Formula	Symmetry	Theory	Result
orthorhombic Au1 Pd5 Sn4	Immm, orthorhombic	DFT-r2SCAN	ΔE_hull 90 meV/atom; cohesive energy 4.07 eV atom⁻¹; electronic DOS g(E_F) 0.37 per eV per atom; unrenormalised electronic heat capacity coefficient 8.6 mJ/(mol K²); volumetric mass density 10.4 g/cm³; E_form (SOC) -0.364 eV atom⁻¹
hexagonal B1 Bi1 Ti3	P63/mmc, hexagonal	DFT-r2SCAN	ΔE_hull 103 meV/atom; cohesive energy 4.91 eV atom⁻¹; electronic DOS g(E_F) 0.41 per eV per atom; unrenormalised electronic heat capacity coefficient 4.85 mJ/(mol K²); volumetric mass density 7.45 g/cm³; E_form (SOC) -0.377 eV atom⁻¹
orthorhombic P1 Si1 Y2	Cmcm, orthorhombic	DFT-r2SCAN	ΔE_hull 19 meV/atom; cohesive energy 5.44 eV atom⁻¹; electronic DOS g(E_F) 0.29 per eV per atom; unrenormalised electronic heat capacity coefficient 2.72 mJ/(mol K²); volumetric mass density 4.37 g/cm³
rhombohedral Au2 Ba1 In4 Pd1	R-3m, rhombohedral	DFT-r2SCAN	ΔE_hull 109 meV/atom; cohesive energy 3.32 eV atom⁻¹; electronic DOS g(E_F) 0.48 per eV per atom; unrenormalised electronic heat capacity coefficient 9.04 mJ/(mol K²); volumetric mass density 8.96 g/cm³; E_form (SOC) -0.491 eV atom⁻¹
cubic Au1 Cu1 Hf1 In1	F-43m, cubic	DFT-r2SCAN	ΔE_hull 101 meV/atom; cohesive energy 4.32 eV atom⁻¹; electronic DOS g(E_F) 0.30 per eV per atom; unrenormalised electronic heat capacity coefficient 2.80 mJ/(mol K²); volumetric mass density 12.99 g/cm³; E_form (SOC) -0.316 eV atom⁻¹
trigonal C1 Nb1 V1	P3m1, trigonal	DFT-r2SCAN	ΔE_hull 74 meV/atom; cohesive energy 6.75 eV atom⁻¹; electronic DOS g(E_F) 0.32 per eV per atom; unrenormalised electronic heat capacity coefficient 2.28 mJ/(mol K²); volumetric mass density 6.90 g/cm³
trigonal Ca1 Mg2 Si2 Sr1	P-3m1, trigonal	DFT-r2SCAN	ΔE_hull 73 meV/atom; cohesive energy 3.19 eV atom⁻¹; electronic DOS g(E_F) 0.09 per eV per atom; unrenormalised electronic heat capacity coefficient 1.26 mJ/(mol K²); volumetric mass density 2.63 g/cm³
Ag3Au4Zn2	C2/m	DFT-r2SCAN	ΔE_hull 29 meV/atom; cohesive energy 2.92 eV atom⁻¹; electronic DOS g(E_F) 0.24 per eV per atom; unrenormalised electronic heat capacity coefficient 5.04 mJ/(mol K²); volumetric mass density 13.75 g/cm³; E_form (SOC) -0.122 eV atom⁻¹